Simulation summary

crystal; space group; functional; volume of the unit cell [Å³]; number of formula units Z
NbPbSr₂O₆; Fm3̄m, no. 225; MACE-MPA-0 (machine-learned potential); 630.7; 4